Calculated properties

Within PET-MAD-S 1.6 (machine-learned potential), cesium orthovanadate (Cs3VO4) [I-42m, #121] is found to have a unit cell volume (Z = 2) of 410.6 Å³.